Simulation summary

At the r2SCAN+D3(BJ) level, CBr4N2S3 (Pna21) shows a mean atomic volume of 23.7 Å³ per atom. At the r2SCAN+rVV10 level, KCdAuS2 (P2/c) shows an electron effective mass along b of 0.40 m0, a me* (9° from a*) of 0.43 m0 and a me* at 9° from c of 0.55 m0. According to r²SCAN, intermetallic Tl3Pb4 (I4/mmm) has a Fermi-level density of states g(EF) in the presence of SOC of 0.45 per eV per atom. At the r²SCAN level, Ca3MoN4 (calcium molybdenum nitride) (Pmn2_1) shows a maximum longitudinal piezoelectric coefficient e33* of 1.54 C/m2, a maximum longitudinal piezoelectric strain coefficient of 36.3 pC/N, a maximum shear piezoelectric coefficient d of 39.0 pC/N, an unsigned hydrostatic piezo coefficient dh of 12.8 pC/N, a largest longitudinal piezoelectric voltage constant of 202 mV m/N and a largest electromechanical coupling k_t² of 19.5 %.